Calculated properties

AgAu5Ga in P4/mmm, #123 / r2SCAN / energy above hull (E_hull) 13 meV atom⁻¹ / cohesion energy 3.35 eV/atom / density of states at the Fermi energy 0.29 per eV per atom / Sommerfeld parameter γ from the bare DOS at EF 4.76 mJ/(mol K²) / crystal density 15.33 g/cm^3 / energy of formation including the spin-orbit interaction -0.086 eV/atom
RhPd3Sn4 in Pm, #6 / r2SCAN / energy above hull (E_hull) 0.0 meV atom⁻¹ / cohesion energy 4.36 eV/atom / density of states at the Fermi energy 0.25 per eV per atom / Sommerfeld parameter γ from the bare DOS at EF 4.80 mJ/(mol K²) / crystal density 9.72 g/cm^3 / energy of formation including the spin-orbit interaction -0.506 eV/atom